According to r2SCAN+rVV10, amorphous Ti67Ge33 oxide (remark: a learned potential made the glass; this method failed its lab check; its conductivities tend to be low) has a κAF at 300 K of 0.898 W m-1 K-1 and a thermal diffusivity at 300 K of 0.385 mm²/s.

According to r2SCAN+rVV10, amorphous Si75Al25 oxynitride with 73% N (remark: a learned potential made the glass; this method failed its lab check; its conductivities tend to be low) has a κAF at 300 K of 1.34 W m-1 K-1 and a thermal diffusivity at 300 K of 0.639 mm²/s.

At the r2SCAN+rVV10 level, amorphous Si37As33Se30 (remark: a learned potential made the glass; this method failed its lab check; its conductivities tend to be low) shows a κAF at 300 K of 0.195 W m-1 K-1 and a thermal diffusivity at 300 K of 0.139 mm²/s.

At the r2SCAN+rVV10 level, amorphous Si93Zr7 oxynitride with 76% N (remark: a learned potential made the glass; this method failed its lab check; its conductivities tend to be low) shows a κAF at 300 K of 1.18 W m-1 K-1 and a thermal diffusivity at 300 K of 0.578 mm²/s.

At the r2SCAN+rVV10 level, a-In17Se83 (at.%) (remark: a learned potential made the glass; this method failed its lab check; its conductivities tend to be low) shows a κAF at 300 K of 0.146 W m-1 K-1 and a thermal diffusivity at 300 K of 0.108 mm²/s.

At the r2SCAN+rVV10 level, amorphous Hf90Zr10 oxide (remark: a learned potential made the glass; this method failed its lab check; its conductivities tend to be low) shows a κAF at 300 K of 0.883 W m-1 K-1 and a thermal diffusivity at 300 K of 0.343 mm²/s.

According to r2SCAN+rVV10, a-SiO2–La2O3 (96.9 mol% SiO2, 3.1 mol% La2O3) (remark: a learned potential made the glass; the cells have voids; this method failed its lab check; its conductivities tend to be low) has a κAF at 300 K of 0.848 W m-1 K-1 and a thermal diffusivity at 300 K of 0.523 mm²/s.

At the r2SCAN+rVV10 level, a-SnO2–In2O3–ZnO–Al2O3 (48.4 mol% SnO2, 13.7 mol% In2O3, 27.3 mol% ZnO, 10.6 mol% Al2O3) (remark: a learned potential made the glass; this method failed its lab check; its conductivities tend to be low) shows a κAF at 300 K of 0.775 W m-1 K-1 and a thermal diffusivity at 300 K of 0.311 mm²/s.